r2SCAN predicts that ErNiGa2 (Cmcm) has a vibrational free energy at 50 K of 27 meV atom⁻¹, a vibrational free energy at 100 K of 23 meV atom⁻¹, a vibrational free energy at 200 K of 3 meV atom⁻¹, a vibrational free energy at 298 K of -29 meV atom⁻¹, a vibrational free energy at 600 K of -170 meV atom⁻¹ and a vibrational free energy at 1000 K of -417 meV atom⁻¹.

r2SCAN gives Rh5Zn2GaB2 (P4/mbm) a nearest-neighbour bond length d(Rh–B) of 2.12 Å, a nearest-neighbour bond length d(Rh–Ga) of 2.54 Å and a nearest-neighbour bond length d(Zn–B) of 2.58 Å.